DFT results

DyNiBi in F4̄3m, Sb-for-Bi substitution, under the most favorable growth conditions for the defect by r2SCAN with HSE06 band edges -> formation energy in the 0 charge state with the Fermi level at the valence band maximum 0.01 eV
LaSbO₄ in P2₁/c, La interstitial, under the most favorable growth conditions for the defect by r2SCAN with HSE06 band edges -> formation energy in the +3 charge state with the Fermi level at the valence band maximum -4.55 eV, formation energy in the +1 charge state with the Fermi level at the valence band maximum 2.59 eV
podlesnoite (BaCa₂(CO₃)₂F₂), S-for-F substitution, under the most favorable growth conditions for the defect by r2SCAN with HSE06 band edges -> formation energy in the +1 charge state with the Fermi level at the valence band maximum 0.39 eV, formation energy in the 0 charge state with the Fermi level at the valence band maximum 2.71 eV, formation energy in the -1 charge state with the Fermi level at the valence band maximum 5.79 eV
CuHg₂AlS₄ in I4̄, antisite Hg on the Cu sublattice, under the most favorable growth conditions for the defect by r2SCAN with HSE06 band edges (remark: further charges may be stable) -> formation energy in the +1 charge state with the Fermi level at the valence band maximum -0.61 eV, formation energy in the 0 charge state with the Fermi level at the valence band maximum 0.71 eV
zinc-blende Ge₀.₅Si₀.₅, As-for-Ge substitution, under the most favorable growth conditions for the defect by r2SCAN with HSE06 band edges (remark: further charges may be stable) -> formation energy in the +1 charge state with the Fermi level at the valence band maximum 0.07 eV
ordered PbZr₀.₂Ti₀.₈O₃ in Cmm2, H interstitial, under the most favorable growth conditions for the defect by r2SCAN with HSE06 band edges -> formation energy in the +1 charge state with the Fermi level at the valence band maximum -0.75 eV, formation energy in the -1 charge state with the Fermi level at the valence band maximum 4.75 eV
Mg3As2 in Ia-3, Mg vacancy, in the growth that favours it most by r2SCAN with HSE06 band edges -> formation energy in the -1 charge state with the Fermi level at the valence band maximum 2.97 eV, formation energy in the -2 charge state with the Fermi level at the valence band maximum 3.89 eV
Nb₂O₅ in P1, missing O atom, 1a site, fractional coordinates 0.86, 0.31, 0.41, growth limit where the defect forms most readily by r2SCAN with HSE06 band edges (remark: further charges may be stable) -> formation energy in the +2 charge state with the Fermi level at the valence band maximum -3.31 eV, formation energy in the +1 charge state with the Fermi level at the valence band maximum -1.07 eV
pyrochlore Sc2Si2O7 in Fd-3m, Zr on Sc's site, in the growth that favours it most by r2SCAN with HSE06 band edges -> formation energy in the +1 charge state with the Fermi level at the valence band maximum -3.08 eV, formation energy in the 0 charge state with the Fermi level at the valence band maximum 1.58 eV, formation energy in the -1 charge state with the Fermi level at the valence band maximum 6.46 eV
ZnRh2Se4 in Fd-3m, Rh on Zn's site, in the growth that favours it most by r2SCAN with HSE06 band edges -> formation energy in the 0 charge state with the Fermi level at the valence band maximum 0.63 eV, formation energy in the -1 charge state with the Fermi level at the valence band maximum 1.53 eV, formation energy in the -2 charge state with the Fermi level at the valence band maximum 2.95 eV
LaBi₃Se₆ in P2₁/m, missing Bi atom, site 2e, (x, y, z) = (0.34, 0.25, 0.44), μ limit with the lowest defect E_form by r2SCAN+rVV10 with HSE06 band edges (remark: further charges may be stable) -> formation energy in the +3 charge state with the Fermi level at the valence band maximum 1.67 eV, formation energy in the +2 charge state with the Fermi level at the valence band maximum 1.77 eV, formation energy in the +1 charge state with the Fermi level at the valence band maximum 1.80 eV, formation energy in the -1 charge state with the Fermi level at the valence band maximum 2.87 eV, formation energy in the -2 charge state with the Fermi level at the valence band maximum 3.54 eV, formation energy in the -3 charge state with the Fermi level at the valence band maximum 3.64 eV
CaGe₄O₉ in C2, missing O atom, 4c position, (x, y, z) = (0.22, 0.67, 0.4), growth chemical potentials minimizing the defect's E_form by r2SCAN with HSE06 band edges (remark: further charges may be stable) -> formation energy in the +2 charge state with the Fermi level at the valence band maximum -5.20 eV, formation energy in the +1 charge state with the Fermi level at the valence band maximum -1.56 eV, formation energy in the 0 charge state with the Fermi level at the valence band maximum 0.89 eV